Zr2GeSiO8 (I-4)
functional: PET-OMAD-S (machine-learned potential)
volume of the conventional unit cell: 242.1 Å³
number of formula units Z: 2
volume per atom: 10.09 Å³

yttrium niobate (YNbO4) (P2_1)
functional: PBEsol
volume of the conventional unit cell (12 atoms): 141.2 Å³